Calculated properties

NiRh5Ga4 [P4/mmm] by r2SCAN => mean interband ε″ (800–2500 nm) 27
Al3 Ga2 Sr3 [P6$_3$/mmc] by r2SCAN => mean interband ε″ (800–2500 nm) 26
marcasite-type nickel diarsenide by r2SCAN => mean interband ε″ (800–2500 nm) 23
ErPd2Si [Pnma] by r2SCAN => mean interband ε″ (800–2500 nm) 31
rutile platinum(IV) oxide by r2SCAN => mean interband ε″ (800–2500 nm) 1.5
As1 Sc2 Zn1 [Amm2] by r2SCAN => mean interband ε″ (800–2500 nm) 22
Ba1 Ge1 Rh1 [P2$_1$/c] by r2SCAN => mean interband ε″ (800–2500 nm) 23
ScCu2Si [Cmcm] by r2SCAN => mean interband ε″ (800–2500 nm) 17
PdSnTe [Pca21] by r2SCAN => mean interband ε″ (800–2500 nm) 27
Pd3 Si4 Y2 Zn1 [P$\bar{4}$m2] by r2SCAN => mean interband ε″ (800–2500 nm) 25
Ca1 Ni1 Si2 Zn1 [I$\bar{4}$m2] by r2SCAN => mean interband ε″ (800–2500 nm) 21
Ce1 Co1 Os1 [Imma] by r2SCAN => mean interband ε″ (800–2500 nm) 57
Fe2 In1 Sc2 [C2/m] by r2SCAN => mean interband ε″ (800–2500 nm) 33
Ba1 Mg5 Sn2 [Immm] by r2SCAN => mean interband ε″ (800–2500 nm) 24
Ba2 Ga1 Si3 [Fmmm] by r2SCAN => mean interband ε″ (800–2500 nm) 20
Y5AuZn4 [P4/mmm] by r2SCAN => mean interband ε″ (800–2500 nm) 23
Bi1 Pt1 Sr1 [Pnma] by r²SCAN+rVV10 => mean interband ε″ (800–2500 nm) 16
Nb1 Ni1 Si2 Zr1 [C2/m] by r2SCAN => mean interband ε″ (800–2500 nm) 31
Nb1 Pt6 Y1 [P4/mmm] by r2SCAN => mean interband ε″ (800–2500 nm) 28
Bi1 Ti1 [P4/nmm] by r²SCAN+rVV10 => mean interband ε″ (800–2500 nm) 20
Si6 Ti1 V2 [C222] by r2SCAN => mean interband ε″ (800–2500 nm) 23
Zr2Ru5GeB2 [P4/mbm] by r2SCAN => mean interband ε″ (800–2500 nm) 20
C2 Ga1 Sn1 Ti4 [P$\bar{6}$m2] by r2SCAN => mean interband ε″ (800–2500 nm) 29
TiNb2P [Cmcm] by r2SCAN => mean interband ε″ (800–2500 nm) 38
Cu1 Mg1 Pt2 [Cmmm] by r2SCAN => mean interband ε″ (800–2500 nm) 24
Al3 Ge2 Ru1 Sc3 [P$\bar{6}$2m] by r2SCAN => mean interband ε″ (800–2500 nm) 20
Al1 Mo2 V1 [Ama2] by r2SCAN => mean interband ε″ (800–2500 nm) 59
Ge3 Ni1 Y3 [C2/m] by r2SCAN => mean interband ε″ (800–2500 nm) 28
Al1 Hf3 [P6$_3$/mmc] by r2SCAN => mean interband ε″ (800–2500 nm) 45
Ac2 Ga1 Pt3 Si4 [P$\bar{4}$m2] by r2SCAN => mean interband ε″ (800–2500 nm) 28
N1 P2 Ti6 [C2/m] by r2SCAN => mean interband ε″ (800–2500 nm) 33
MoPd2Ge3 [Pmc21] by r2SCAN => mean interband ε″ (800–2500 nm) 22